First-principles data

r²SCAN run on monoclinic HfMo2O8 (C2/c, no. 15) finished: direction-averaged coefficient of linear thermal expansion (CLTE) at 300 K = 6.2 ×10⁻⁶ K⁻¹, average linear thermal expansion coefficient between 300 and 1000 K = 7.3 ×10⁻⁶ K⁻¹, mean linear CTE at 300 K (full QHA) = 6.4 ×10⁻⁶ K⁻¹, Grüneisen parameter γ at 300 K = 0.77, isochoric temperature derivative of pressure at 300 K = 1.8 MPa/K, relative volume increase due to zero-point motion = 0.59 % of volume [lab value: HfMo2O8 (trigonal (α), P-31c): linear thermal expansion coefficient 56.6 10⁻⁶/K (powder, along c, 298 to 973 K, X-ray diffraction)]
r²SCAN run on rhombohedral Lu6IrO12 (R-3, no. 148) finished: direction-averaged coefficient of linear thermal expansion (CLTE) at 300 K = 7.8 ×10⁻⁶ K⁻¹, average linear thermal expansion coefficient between 300 and 1000 K = 8.9 ×10⁻⁶ K⁻¹, mean linear CTE at 300 K (full QHA) = 8.1 ×10⁻⁶ K⁻¹, Grüneisen parameter γ at 300 K = 1.46, isochoric temperature derivative of pressure at 300 K = 3.8 MPa/K, relative volume increase due to zero-point motion = 0.61 % of volume
r²SCAN run on triclinic RuSi4P4 (P1, no. 1) finished: direction-averaged coefficient of linear thermal expansion (CLTE) at 300 K = 4.8 ×10⁻⁶ K⁻¹, average linear thermal expansion coefficient between 300 and 1000 K = 5.8 ×10⁻⁶ K⁻¹, mean linear CTE at 300 K (full QHA) = 4.8 ×10⁻⁶ K⁻¹, Grüneisen parameter γ at 300 K = 0.91, isochoric temperature derivative of pressure at 300 K = 1.8 MPa/K, relative volume increase due to zero-point motion = 0.50 % of volume
r²SCAN run on orthorhombic CoGe2 (Cmce, no. 64) finished: direction-averaged coefficient of linear thermal expansion (CLTE) at 300 K = 12.7 ×10⁻⁶ K⁻¹, average linear thermal expansion coefficient between 300 and 1000 K = 13.5 ×10⁻⁶ K⁻¹, mean linear CTE at 300 K (full QHA) = 13.6 ×10⁻⁶ K⁻¹, electronic contribution to the CTE = 0.2 ×10⁻⁶ K⁻¹, Grüneisen parameter γ at 300 K = 1.93, isochoric temperature derivative of pressure at 300 K = 5.3 MPa/K
r²SCAN run on strontiofluorite (SrF2) finished: direction-averaged coefficient of linear thermal expansion (CLTE) at 300 K = 17.7 ×10⁻⁶ K⁻¹, average linear thermal expansion coefficient between 300 and 1000 K = 19.0 ×10⁻⁶ K⁻¹, mean linear CTE at 300 K (full QHA) = 19.4 ×10⁻⁶ K⁻¹, Grüneisen parameter γ at 300 K = 1.66, isochoric temperature derivative of pressure at 300 K = 3.8 MPa/K, relative volume increase due to zero-point motion = 0.92 % of volume [lab value: linear thermal expansion coefficient 17.9 10⁻⁶/K (fluorite, 293 K), Grüneisen parameter 1.62 (298 K, from thermal expansion, thermal and elastic data)]
r²SCAN run on hexagonal Ti5Ge3 (P63/mcm, no. 193) finished: direction-averaged coefficient of linear thermal expansion (CLTE) at 300 K = 8.6 ×10⁻⁶ K⁻¹, average linear thermal expansion coefficient between 300 and 1000 K = 9.4 ×10⁻⁶ K⁻¹, mean linear CTE at 300 K (full QHA) = 9.0 ×10⁻⁶ K⁻¹, electronic contribution to the CTE = 0.1 ×10⁻⁶ K⁻¹, Grüneisen parameter γ at 300 K = 1.48, isochoric temperature derivative of pressure at 300 K = 3.5 MPa/K
r²SCAN run on cubic Co2FeSi (Fm-3m, no. 225) finished: direction-averaged coefficient of linear thermal expansion (CLTE) at 300 K = 8.1 ×10⁻⁶ K⁻¹, average linear thermal expansion coefficient between 300 and 1000 K = 8.8 ×10⁻⁶ K⁻¹, mean linear CTE at 300 K (full QHA) = 8.4 ×10⁻⁶ K⁻¹, electronic contribution to the CTE = -0.1 ×10⁻⁶ K⁻¹, Grüneisen parameter γ at 300 K = 1.61, isochoric temperature derivative of pressure at 300 K = 5.4 MPa/K